Crystal & Symmetry & Functional & Result \\
\hline
SbGaSe2Te & No. 160 & optB88-vdW & conventional cell volume (hexagonal axes) 416.9 Å³; number of formula units Z 3 \\
palmierite-type Sr3V2O8 & - & DFT (PBEsol) & conventional cell volume (hexagonal axes, Z = 3) 538.7 Å³; volume per atom 13.81 Å³ \\